r2SCAN with the gap of VASP's G0W0@r2SCAN, with independent particles predicts that double perovskite LiLa₂RuO₆ (gap: G0W0, wavelength: 365, period: 100, width: 30, height: 150) has a film's refractive index n at 365 nm of 2.84 and a film's extinction coefficient k at 365 nm of 0.26.